Crystal  Symmetry  System  Theory  Result
orthorhombic ordered Sn$_{0.125}$Ge$_{0.875}$  Imm2, no. 44  neutral germanium-on-tin antisite defect, 32-atom supercell  HISS  density of states N(E) averaged over approximately E$_{F}$ ± 0.4 eV 0.017 states/eV per atom
monoclinic Al$_{3}$Zn$_{3}$SbAs$_{2}$Se$_{3}$  Cm, no. 8  -  hybrid DFT (HSE06)  average distance between As and its 4 nearest neighbours 2.448 angstrom; average distance between Sb and its 4 nearest neighbours 2.609 angstrom
orthorhombic SnPtGd  Pnma, no. 62  -  DFT (r2SCAN)  Sn 5s electron count per atom (filled states) 1.3; occupied Sn 5s band centre relative to E$_{F}$ -7.95 eV; Sn 5p electron count per atom (filled states) 2.9; occupied Sn 5p band centre relative to E$_{F}$ -3.04 eV
monoclinic PuSr$_{2}$Li$_{2}$N$_{4}$  C2/m, no. 12  -  DFT (r2SCAN)  hole effective mass along [010] 0.40 m₀; hole effective mass along a direction 27° from [101] 44 m₀